Computed values

formula, space group, case, expt., theory, remark, theoretical band gap [eV]
NaCu2PSe4, "I-42m, tetragonal", -, -, HSE06 hybrid DFT, -, 2.01
BaCa6O(PO4)4, R-3m, -, -, HSE06 hybrid DFT, -, 6.06
Ga0.891Al0.109As, "F-43m, cubic", random mixed crystal, -, HSE06 hybrid DFT, -, 1.50
C7H5Cl2N3, "P-1, triclinic", -, -, HSE06 hybrid DFT, -, 4.04
ditin trioxide, "C2/m, monoclinic", +1% biaxial strain in the (001) plane, -, evGW0@r2SCAN, -, 2.66
Mg3CuAl3Si2, "P-62m, hexagonal", -, -, r2SCAN meta-GGA, -, 0.00
NbMo6, "R-3m, rhombohedral", +1.2% biaxial strain in the (0001) plane, -, DFT (PBEsol), -, 0.00
SrB2PbO6, "R-3, rhombohedral", +1.5% biaxial strain in the (0001) plane, -, r2SCANh, -, 3.42
Pd2CuSn, "P4/mmm, tetragonal", -, -, rev-vdW-DF2, -, 0.00
RuNi2Pt2Pd, P4/mmm, -2% biaxial strain in the (001) plane, -, SCAN+rVV10, -, 0.00
ordered AuAlS0.5Se1.5, "C2, monoclinic", -, -, HSE06 hybrid DFT, -, 2.72
NdTmH2Br4, "P-6m2, hexagonal", -, -, HSE06 hybrid DFT, 4f levels left out, 4.35
BaCu3O4, "Cmmm, orthorhombic", -, -, r2SCAN meta-GGA, -, 0.48
ordered CdAl0.75Ga0.25AsS, "R3m, rhombohedral", -, -, HSE06 hybrid DFT, -, 1.91
alpha-trilithium borate, -, -, -, RPBE, -, 5.18
Nb5MoMn4, P4/mmm, -, -, r2SCAN meta-GGA, -, 0.00
Rb2Pt(OH)6, "P-3, trigonal", -, -, r2SCAN+rVV10, -, 3.21
CuMnIn2Se4, "I-42m, tetragonal", -, -, HSE06 hybrid DFT, -, 0.00
Ca2VInAl2S8, P-42m, -, -, r2SCAN meta-GGA, -, 1.06
wurtzite beryllium monoxide, "P63mc, hexagonal", -, "band gap 10.59 eV (ground-state structure, not zinc-blende; at Γ)", DFT (PBE), -, 7.45
PbTaSbO6, "P-31c, trigonal", -, -, HSE06 hybrid DFT, -, 3.00
Mg5Rh2Pd, Pbam, -, -, r2SCAN meta-GGA, -, 0.00
ZrWO4, "P2/c, monoclinic", -, -, r2SCAN+rVV10, -, 0.36
CsCaTiF6, "C2/m, monoclinic", -, -, HSE06 hybrid DFT, -, 3.32
CdMnO2Cl, P21/m, -, -, HSE06 hybrid DFT, -, 3.19
Rb3Tm2ScTe6, "C2/m, monoclinic", -, -, r2SCAN+rVV10, 4f levels left out, 1.41
monoclinic potassium trifluorochromate(II), -, -, -, HSE06 hybrid DFT, -, 3.71
WCr, "Imma, orthorhombic", "(001) face, 17.0 Å film", -, DFT-LDA, -, 0.00
BaLa2O4, "Fd-3m, cubic", -, -, r2SCAN50, -, 7.76
NaHoPd6O8, Pm-3, -, -, r2SCAN meta-GGA, 4f levels left out, 0.00
MgZnTe2, P-4m2, +1.5% biaxial strain in the (100) plane, -, HSE06 hybrid DFT, -, 2.32
Hf3SnO8, "P2, monoclinic", -, -, r2SCAN meta-GGA, -, 4.41